A dilute As dopant in HfTi$_{4}$N$_{6}$ in Cmcm was studied in r2SCAN meta-GGA, where its ΔH$_{sol}$(As on N site) equals 4.87 eV, its enthalpy of solution of As substituting for N at the solubility limit equals 4.87 eV and its As_N defect relaxation volume ΔV$_{rel}$ equals 13.8 Å^3.